First-principles data

We ran r²SCAN on tetragonal RhZnGe in P4/nmm, No. 129 and found that its reflectance (450 nm) is 41 %, its reflectance (550 nm) is 35 %, its reflectance (633 nm) is 42 % and its reflectance (650 nm) is 46 %.
We ran r2SCAN+rVV10 on triclinic C9H12O8Zn in P-1, No. 2 and found that its mean electron effective mass is 3.60 m_e.
We ran r2SCAN+U on monoclinic Mg4FeO5 in P2_1/m, No. 11 and found that its net magnetic moment is 0.0 μB/atom.
When tetragonal CuGa2 in I4/mcm, No. 140 is calculated with r²SCAN, the unscreened plasma energy of free electrons is 9.45 eV, the least unscreened plasma energy over polarisations is 9.34 eV, the lowest plasmon is 14.38 eV, the plasmonic quality −ε1/ε2 at 633 nm is 0.55, the sunlight absorbed by an opaque piece is 19 % and the daylight through a 10 nm film is 10 %.
When hexagonal Y3PdAl3Si2 in P-62m, No. 189 is calculated with HSEsol, the volume is 19 Å³/atom.
When Sc2Te in P63mc is calculated with MACE-MPA-0 (machine-learned potential) (remark: without LO-TO splitting), the highest zone-center phonon frequency is 186 cm-1.
We ran r2SCAN+U on orthorhombic CaMnSnO4 in Imma, No. 74 and found that its Curie Weiss temperature is -19 K.
When P-6m2 MoP(10-10) on Pbcn AlTaO4(010) is calculated with r2SCAN+rVV10 with HSE06 band edges (remark: this method failed a lab check: a barrier's change between two metals on one substrate), the electron barrier is 2.72 eV and the hole barrier is 2.26 eV.